First-principles data

CuVF6 (space group P-1); Boltzmann equation in r2SCAN (remark: without scattering by spins); ratio of the best direction's lattice thermal conductivity to the worst's at 300 K by the Boltzmann equation in r2SCAN 2.97; lattice thermal conductivity in its worst direction at 300 K by the Boltzmann equation in r2SCAN 2.06 W/(m K); mean lattice thermal conductivity at 300 K by the Boltzmann equation in r2SCAN 4.11 W/(m K); mean lattice thermal conductivity in r2SCAN at 300 K in grains of 20 nm 2.62 W/(m K)
zinc-blende GaN; Boltzmann equation in r2SCAN+rVV10; ratio of the best direction's lattice thermal conductivity to the worst's at 300 K by the Boltzmann equation in r2SCAN 1.00; lattice thermal conductivity in its worst direction at 300 K by the Boltzmann equation in r2SCAN 234.01 W/(m K); mean width of the phonons, as a share of their frequency, in r2SCAN with dispersion forces at 300 K 0.1 %; mean lattice thermal conductivity at 300 K by the Boltzmann equation in r2SCAN 234.01 W/(m K); vs experiment: GaN (wurtzite, P63mc): thermal conductivity = 2 W/(cm K)
Mn1 Na2 S2 (space group No. 72); Boltzmann equation in r2SCAN+rVV10 (remark: without scattering by spins); ratio of the best direction's lattice thermal conductivity to the worst's at 300 K by the Boltzmann equation in r2SCAN 1.56; lattice thermal conductivity in its worst direction at 300 K by the Boltzmann equation in r2SCAN 1.52 W/(m K); mean lattice thermal conductivity in r2SCAN with dispersion forces at 300 K 2.03 W/(m K)
Co2 Sn1 Te1 Zr2 (space group No. 26); Boltzmann equation in r2SCAN+rVV10 (remark: without scattering by electrons or spins; metallic, and in good metals electrons carry most of the heat; the lattice part leaves out scattering by electrons, so may be too high); ratio of the best direction's lattice thermal conductivity to the worst's at 300 K by the Boltzmann equation in r2SCAN 1.07; lattice thermal conductivity in its worst direction at 300 K by the Boltzmann equation in r2SCAN 3.99 W/(m K); mean lattice thermal conductivity in r2SCAN with dispersion forces at 300 K 4.2 W/(m K)
Ga1 Nd2 Se1 (space group No. 63); Boltzmann equation in r2SCAN+rVV10 (remark: without scattering by electrons; metallic, and in good metals electrons carry most of the heat; the lattice part leaves out scattering by electrons, so may be too high); ratio of the best direction's lattice thermal conductivity to the worst's at 300 K by the Boltzmann equation in r2SCAN 2.08; lattice thermal conductivity in its worst direction at 300 K by the Boltzmann equation in r2SCAN 3.53 W/(m K); mean lattice thermal conductivity in r2SCAN with dispersion forces at 300 K 6.05 W/(m K)
Si2Te (space group Cmcm); Boltzmann equation in r2SCAN+rVV10 (remark: without scattering by electrons); ratio of the best direction's lattice thermal conductivity to the worst's at 300 K by the Boltzmann equation in r2SCAN 20.02; lattice thermal conductivity in r2SCAN with dispersion forces at 300 K in the worst direction 1.27 W/(m K); mean lattice thermal conductivity at 300 K by the Boltzmann equation in r2SCAN 14.69 W/(m K)